crystal  symmetry  case  method  remark  result
amorphous Se-Ag (5 at.% Ag, balance Se)  -  -  r²SCAN with HSE06's shift  a learned potential made the glass  refractive index at a wavelength of 1550 nm 3.052
CoPt2  P-3m1  -  r2SCAN meta-GGA  metallic, and in good metals electrons carry most of the heat  B/G 2.54; vl 4.50 km s⁻¹; transverse elastic wave velocity vt 2.29 km s⁻¹; average sound velocity 2.56 km s⁻¹; Debye temperature θD 316 K; minimum lattice thermal conductivity κ_min 0.86 W/mK
anatase TiO2  I41/amd  F on O's site next to a vacancy of Ti  r2SCAN meta-GGA  the host may rearrange around F_O–v_Ti(+1); the host may rearrange around F_O–v_Ti(0)  metastable trap level Et − Ev (+/0) 1.30 eV
La2Ni3Zn  Fmmm  -  r2SCAN meta-GGA  -  ΔHf -0.28 eV atom⁻¹
Heusler YCu2In  Fm-3m  -  DFT (PBEsol)  without LO-TO splitting  highest optical phonon frequency at Γ 192 1/cm
Ca3AuSi3  C2/m  -  r2SCAN meta-GGA  -  average Bader volume of Ca 14.4 Å^3; average Bader volume of Au 28.9 Å^3; average Bader volume of Si 28.7 Å^3
Pb2NbO2(SeO3)2Cl  P21  -  r2SCAN meta-GGA  -  static dielectric constant κ 23.1
TaMo  P4/nmm  -  EAM (force field)  -  average volume per atom 16.7 Å^3/atom
Sc3CuZn2  P4/mmm  -  r2SCAN meta-GGA  -  average interband contribution to Im(ε) in the 800–2500 nm range 14
YRuSb2  P4/nmm  -  r2SCAN meta-GGA  -  interband part of Im ε(ω) at a photon energy of 0.5 eV 85; interband part of Im ε(ω) at a photon energy of 0.75 eV 63; interband part of Im ε(ω) at a photon energy of 1 eV 36; interband part of Im ε(ω) at a photon energy of 1.25 eV 22; interband part of Im ε(ω) at a photon energy of 1.5 eV 22; interband part of Im ε(ω) at a photon energy of 2 eV 15
SrHfO3  R-3c  electrons  HSE06 with spin–orbit coupling  -  maximum power factor per unit relaxation time (PF/τ) for Seebeck magnitudes ≥ 100 μV/K at 300 K 6.8 ×10¹⁰ W/(m K² s); maximum power factor per unit relaxation time (PF/τ) for Seebeck magnitudes ≥ 100 μV/K at 600 K 30 ×10¹⁰ W/(m K² s)
Rb3CmO4  P2/c  -  r2SCAN meta-GGA  -  valence-band effective DOS at 300 K 1.3e+20 per cm³; splitting between the top valence band and the next same-spin band 0.39 eV; energy distance to the opposite-spin VBM 1.05 eV